First-principles data

We ran G₀W₀@r2SCAN on PbBiO2Cl (Cmcm) and found that its calculated excess of the least direct gap over the band gap by G0W0, before the exciton is 0.02 eV. We ran G₀W₀@r2SCAN on LiBS3 (P21/c, No. 14) and found that its calculated excess of the least direct gap over the band gap by G0W0, before the exciton is 0.22 eV.